* Sc₄BSeS₂ (space group I4̄m2): r2SCAN colour CIELAB (L*) 64, colour CIELAB (a*) -2, colour CIELAB (b*) 1, colour CIELAB (C*) 2
* FeSrSi₄O₁₀ (space group P4/ncc): r2SCAN+U other spins edge below the valence band top 0.29 eV, other spins edge above the conduction band bottom 0.27 eV
* CdAg₆Mg (space group Pmm2): r2SCAN magnetic moment 0.0 μB per atom
* Ni₂NbTi₂ (space group P4/mbm): r2SCAN quadrupole coupling size (Nb) 76.9 MHz, highest NQR line (Nb) 12.8 MHz, field gradient Vzz (Ni) 3.63 ×10²¹ V/m², field gradient's asymmetry (Ni) 0.32, quadrupole coupling size (Ni) 14.2 MHz, highest NQR line (Ni) 7.24 MHz
* a-B₆₀N₄₀ (ρ = 2.316 g/cm³): r2SCAN+rVV10 (remark: a learned potential made the glass) Cahill-Pohl minimum thermal conductivity at 300 K 1.8 W/(m K), Cahill-Pohl minimum thermal conductivity at high temperature 3.1 W/(m K), longitudinal speed of sound 11.1 km/s, transverse speed of sound 6.30 km/s
* SnPt₅ (space group R32): r2SCAN electrons per atom (filled shells, Pt 5d) 9.0, band centre from the Fermi level (filled shells, Pt 5d) -3.25 eV, electrons per atom (filled shells, Sn 5s) 1.3, band centre from the Fermi level (filled shells, Sn 5s) -8.86 eV, electrons per atom (filled shells, Sn 5p) 2.6, band centre from the Fermi level (filled shells, Sn 5p) -5.11 eV
* PtP₂O₆(0 1 0) (space group Pmna), half a layer of Pt termination above 2 O: r2SCAN work function 7.8 eV
* orthorhombic GeS (space group Pnma): r2SCAN band edge's slope at 300 K (conduction edge at a fixed lattice) -0.17 meV/K, band edge's zero point shift (conduction edge at a fixed lattice) -36 meV, band edge's shift at 300 K (conduction edge at a fixed lattice) -71 meV
* TiPt (space group Pnma): HISS density of states within about 0.4 eV of the Fermi level 0.349 states/eV per atom
* Sn₃Ir₂Hf₃ (space group P6̄2m): r2SCAN mean interband ε2 from 800 to 2500 nm 41
* NaZn13-type Cu₁₃Ba: r2SCAN states at the Fermi level per eV per atom of its element (Ba 5d) 0.55, states at the Fermi level per eV per atom of its element (Cu 3d) 0.097
* Fe4NiAl5 (space group Pmmm): r2SCAN elastic constant (C11) 267 GPa, elastic constant (C12) 90.3 GPa, elastic constant (C13) 98.4 GPa, elastic constant (C22) 155 GPa, elastic constant (C23) 105 GPa, elastic constant (C33) 114 GPa